At the r²SCAN with HSE06 band edges level, crystalline HfZrN2 on amorphous ZrO2 with 4.5 O/nm² between them (remark: a learned potential made the glass; doubtful) shows a hole barrier of 3.954 eV.
According to r²SCAN with HSE06 band edges, the YSn3/GaAs (110) metal-semiconductor junction (remark: this method failed its lab check) has a hole barrier of 0.64 eV.
At the r²SCAN+rVV10 with HSE06 band edges level, a Cu (110)/Bi12GeO20 (110) stack (remark: this method failed a lab check: a barrier's change between two metals on one substrate) shows a hole barrier of 2.32 eV.
According to r²SCAN with HSE06 band edges, a crystalline Mo3Cd gate on a-ZrO2, interfacial oxygen 2 nm⁻² (remark: a learned potential made the glass; doubtful) has a hole barrier of 3.826 eV.
According to r²SCAN with HSE06 band edges, a crystalline W3Ti gate on a-HfO2, interfacial oxygen 4.5 nm⁻² (remark: a learned potential made the glass; doubtful) has a hole barrier of 3.931 eV.
According to r²SCAN with HSE06 band edges, Mn3Pt on amorphous HfSiO4 (remark: a learned potential made the glass; doubtful) has a hole barrier of 4.33 eV.
According to r²SCAN with HSE06 band edges, a Mg gate on a-Al2O3 (remark: a learned potential made the glass; doubtful) has a hole barrier of 4.959 eV.
According to r²SCAN with hybrid band edges, a-Al0.8Si0.2O1.6/4H-SiC (remark: a learned potential made the glass) has a hole barrier of 3.098 eV.
At the r²SCAN with HSE06 band edges level, a Cd3Ir gate on a-Al2O3 (remark: a learned potential made the glass; doubtful) shows a hole barrier of 4.511 eV.
According to r²SCAN with HSE06 band edges, Ca3Ti on amorphous HfSiO4 (remark: a learned potential made the glass; doubtful) has a hole barrier of 5.02 eV.
At the r²SCAN with HSE06 band edges level, a Pb3Co gate on a-Al2O3 (remark: a learned potential made the glass; doubtful) shows a hole barrier of 4.272 eV.
At the r²SCAN+rVV10 with HSE06 band edges level, 1L-BiOBr contacted by Sb (01-12) (remark: this method failed a lab check: a barrier's change between two contacts, against spectra) shows a hole barrier of 3.391 eV.
At the r²SCAN with hybrid band edges level, a-Al0.9Ba0.1O1.05N0.26/4H-SiC (remark: a learned potential made the glass) shows a hole barrier of 1.564 eV.
At the r²SCAN with HSE06 band edges level, a crystalline Ag gate on a-Al2O3 (remark: a learned potential made the glass; doubtful) shows a hole barrier of 4.078 eV.
At the r²SCAN with HSE06 band edges level, a crystalline HfTaN2 gate on a-HfO2, interfacial oxygen 2 nm⁻² (remark: a learned potential made the glass; doubtful) shows a hole barrier of 3.173 eV.
At the r²SCAN with hybrid band edges level, a-Si0.7Zr0.3O2/4H-SiC (remark: a learned potential made the glass) shows a hole barrier of 3.10 eV.
According to r²SCAN with HSE06 band edges, a La3Ir gate on a-SiO2 (remark: a learned potential made the glass; doubtful) has a hole barrier of 6.298 eV.
At the r²SCAN+rVV10 with HSE06 band edges level, a NbP (001)/SrTiO3 (110) stack (remark: this method failed a lab check: a barrier's change between two metals on one substrate) shows a hole barrier of 3.22 eV.
At the r²SCAN with hybrid band edges level, amorphous Ti0.7Zr0.3O2 on 4H-SiC (remark: a learned potential made the glass) shows a hole barrier of 1.95 eV.
According to r²SCAN with HSE06 band edges, a Cu3Hf gate on a-Al2O3 (remark: a learned potential made the glass; doubtful) has a hole barrier of 4.33 eV.
According to r²SCAN with HSE06 band edges, a crystalline HfZr gate on a-Al2O3, interfacial oxygen 2 nm⁻² (remark: a learned potential made the glass; doubtful) has a hole barrier of 4.562 eV.
At the r²SCAN+rVV10 with HSE06 band edges level, Pnma Ru2Si(100) on R-3m Bi2Se3(0001) (remark: this method failed a lab check: a barrier's change between two metals on one substrate) shows a hole barrier of 0.965 eV.
At the r²SCAN with HSE06 band edges level, an Y3Mo gate on a-HfO2 (remark: a learned potential made the glass; doubtful) shows a hole barrier of 4.602 eV.
According to r²SCAN with HSE06 band edges, NiZn on amorphous Al2O3 (remark: a learned potential made the glass; doubtful) has a hole barrier of 4.57 eV.